Within PBEsol, harmonic, at constant volume, ThSi2-type YSi2 (I41/amd) is found to have a PBEsol harmonic phonon heat capacity CV at 298 K of 66.9 J/(mol K).
the Re-Ni compound Re3Ni (Pm-3m, No. 221) (element: Ni) was studied in PBEsol, harmonic, at constant volume, where its PBEsol harmonic phonon heat capacity CV at 298 K equals 94.8 J/(mol K).
Within PBEsol, harmonic, at constant volume, Pd4LaBaGe2Si2 (P4/mmm, No. 123) is found to have a PBEsol harmonic phonon heat capacity CV at 298 K of 237 J/(mol K).
Within PBEsol, harmonic, at constant volume, ZnMn4N5 (I4/m) is found to have a PBEsol harmonic phonon heat capacity CV at 298 K of 205 J/(mol K).
the Mn-Fe-Al compound Mn2Fe3Al4 (P-3m1, No. 164) was studied in PBEsol, harmonic, at constant volume (remark: relaxed again to a volume 9% smaller than its try's), where its PBEsol harmonic phonon heat capacity CV at 298 K equals 196.2 J/(mol K).
the Tb-Co-Be compound Tb3Co7Be2 (R-3m, No. 166) was studied in PBEsol, harmonic, at constant volume, where its PBEsol harmonic phonon heat capacity CV at 298 K equals 270 J/(mol K).
the Nd-Co-Al compound Nd2Co3Al9 (Cmcm, No. 63) was studied in PBEsol, harmonic, at constant volume, where its PBEsol harmonic phonon heat capacity CV at 298 K equals 312 J/(mol K).
Within PBEsol, harmonic, at constant volume, KAu5 (P6/mmm) (element: Au) is found to have a PBEsol harmonic phonon heat capacity CV at 298 K of 146.4 J/(mol K).